According to MACE-MPA-0 (machine-learned potential), AuAgO2 (No. 63) has an E_form of -0.12 eV per atom.
At the r2SCAN+rVV10 level, U2CeRb3S6 (No. 12) shows an electron density-of-states effective mass of 0.64 m₀, a conduction band effective density of states N_c at 300 K of 1.3e+19 cm⁻³, a gap to the next-higher conduction band in the same spin channel of 0.36 eV, an energy distance to the bottom of the conduction band of opposite spin of 0.37 eV, a hole effective mass of 2.7 m₀ and a hole density-of-states effective mass of 5.6 m₀.